Task: estimate the r2SCAN+DMFT at 600 K with U = 6.1 eV, paramagnetic result for cubic VO (space group Pm3̄m, #221) (u: 6.1, double counting: following, bands: r2scan, kelvin: 600).
Answer: paramagnet's gap by DMFT 0.0 eV, paramagnet's largest lasting local moment along one axis by DMFT 0.35 μB and largest instantaneous local moment along one axis by DMFT 1.76 μB

Q: What does PBEsol+DMFT at 600 K with a fixed double counting, paramagnetic give for orthorhombic NbRu₆Ga₅ (space group Cmmm, #65)?
A: The paramagnet's gap by DMFT is 0.0 eV, the mass enhancement by DMFT is 1.20, the electronic heat capacity coefficient γ by DMFT, per formula unit is 22.7 mJ/(mol K²), the largest instantaneous local moment along one axis by DMFT is 1.64 μB and the paramagnet's largest lasting local moment along one axis by DMFT is 0.10 μB.

Task: estimate the PBEsol+DMFT at 300 K with a fixed double counting, paramagnetic result for tetragonal Co₅Al₄ (space group I4/mmm, #139) (double counting: fixed, bands: pbesol, kelvin: 300).
Answer: paramagnet's gap by DMFT 0.0 eV, mass enhancement by DMFT 2.57, electronic heat capacity coefficient γ by DMFT, per formula unit 64.2 mJ/(mol K²), paramagnet's largest lasting local moment along one axis by DMFT 0.58 μB and largest instantaneous local moment along one axis by DMFT 1.50 μB

Task: estimate the r2SCAN+DMFT at 300 K with a fixed double counting, paramagnetic result for tetragonal Y₂Fe₃CoSi₄ (space group P4/nmm, #129) (double counting: fixed, bands: r2scan, kelvin: 300).
Answer: paramagnet's gap by DMFT 0.0 eV, paramagnet's largest lasting local moment along one axis by DMFT 0.85 μB and largest instantaneous local moment along one axis by DMFT 1.97 μB

Task: estimate the r2SCAN+DMFT at 600 K with a fixed double counting, paramagnetic result for tetragonal LaCoSi (space group P4/nmm, #129) (double counting: fixed, bands: r2scan, kelvin: 600).
Answer: paramagnet's gap by DMFT 0.0 eV and largest instantaneous local moment along one axis by DMFT 1.38 μB

Task: estimate the r2SCAN+DMFT at 600 K with a fixed double counting, paramagnetic result for orthorhombic MnFe₅ (space group Amm2, #38) (double counting: fixed, kelvin: 600).
Answer: paramagnet's gap by DMFT 0.0 eV and largest instantaneous local moment along one axis by DMFT 2.87 μB

Task: estimate the r2SCAN+DMFT at 600 K with U = 6 eV, paramagnetic result for tetragonal NiSiBO₄ (space group I4̄, #82) (u: 6.0, double counting: following, bands: r2scan, kelvin: 600).
Answer: paramagnet's gap by DMFT 3.4 eV, paramagnet's largest lasting local moment along one axis by DMFT 0.97 μB and largest instantaneous local moment along one axis by DMFT 1.03 μB

Experimentally, YFe2SiC (Cmcm) has a band gap of 0 eV (a metal, no gap).
Q: What does PBEsol+DMFT at 600 K with a fixed double counting, paramagnetic give for orthorhombic YFe₂SiC (space group Cmcm, #63) (double counting: fixed, bands: pbesol, kelvin: 600)?
A: The paramagnet's gap by DMFT is 0.0 eV, the mass enhancement by DMFT is 1.50, the electronic heat capacity coefficient γ by DMFT, per formula unit is 17.9 mJ/(mol K²), the paramagnet's largest lasting local moment along one axis by DMFT is 0.39 μB and the largest instantaneous local moment along one axis by DMFT is 1.75 μB.